First-principles data

Formula	Symmetry	System	Method	Remark	Result	measured
Pt<sub>3</sub>SSe<sub>3</sub>Te<sub>2</sub>	No. 8	biaxially strained by -1% in the (001) plane	PBEsol	-	maximum first-shell bond length around sulfur 2.419 Å; out-of-plane strain normal to (001) 1.637 %	-
MgZn<sub>3</sub>Te<sub>3</sub>Se	No. 38	-	PBEsol	-	CBM effective mass 0.09 m_e	-
baddeleyite-type hafnium dioxide	-	vacancy–Si defect pair (VHf–SiHf)	PBE0	Si_Hf–v_Hf(-4) may not be converged; Si_Hf–v_Hf can rearrange into a lower defect; v_Hf(-4) may not be converged	association energy (positive if bound) for (Si<sub>Hf</sub>–V<sub>Hf</sub>) (q = -4) from Si<sub>Hf</sub> (q = 0) + V<sub>Hf</sub> (q = -4) 2.35 eV	-
hexagonal lanthanum(III) oxide	-	shear strain of +5.4% between the [11-20] and [1-100] directions	HSE06+BSE	doubtful	E<sub>b</sub> (lowest direct exciton) 0.486 eV; n(589 nm) with excitonic effects 2.201	unstrained La2O3 (P-3m1): refractive index = 2.03 (at 589 nm)
BaZn<sub>2</sub>O<sub>3</sub>	No. 71	Al atom occupying a Zn lattice site (AlZn), at the allowed chemical potentials that minimize its formation energy	r²SCAN with HSE06 band edges	further charges may be stable	defect formation energy at the valence band maximum (q = +1) -1.83 eV; defect formation energy at the valence band maximum (q = 0) 1.31 eV	-
Sr2Pd5Zn5	Pmmm	-	r2SCAN	-	unscreened Drude plasma energy 4.62 eV; smallest principal Drude plasma energy ħω_p 3.53 eV; lowest-energy plasmon 6.44 eV; quasi-static Q<sub>LSPR</sub> (−ε<sub>1</sub>/ε<sub>2</sub>) at 633 nm 0.84; solar absorptivity of the opaque material 33 %; luminous transmittance T<sub>lum</sub> for a 10 nm thin film 37 %	-
VBeH	No. 63	-	r2SCAN	-	real permittivity ε′ at 633 nm -3.0; imaginary part of the dielectric function at 633 nm 23	-
Au<sub>2</sub>ZnSiSe<sub>4</sub>	No. 82	-	HSE06	without LO-TO splitting	highest-frequency Γ mode without LO–TO splitting 391 cm-1	-
CsRbY<sub>2</sub>Se<sub>4</sub>	No. 187	neutral Se vacancy (VSe) (site 2 of 2), 32-atom simulation cell, with respect to the elemental phases	r2SCAN	-	formation energy E<sub>f</sub> 5.04 eV	-
La<sub>2</sub>Pd<sub>3</sub>Zn<sub>2</sub>	No. 12	-	r2SCAN	-	calculated VBM–CBM gap 0.00 eV	-
Ca<sub>3</sub>PtSi<sub>3</sub>	No. 12	-	r2SCAN	metallic, and in good metals electrons carry most of the heat	ratio of bulk to shear moduli (K/G) 1.58; compressional wave velocity 5.40 km s⁻¹; shear sound velocity 3.17 km s⁻¹; mean sound velocity v<sub>m</sub> 3.51 km s⁻¹; Debye temperature 376 K; amorphous limit of the lattice thermal conductivity 0.84 W m⁻¹ K⁻¹	-
Ga<sub>2</sub>Al<sub>3</sub>P<sub>5</sub>	No. 160	-	PET-OMAD-S (machine-learned potential)	-	V/N 20.3 A^3/atom	-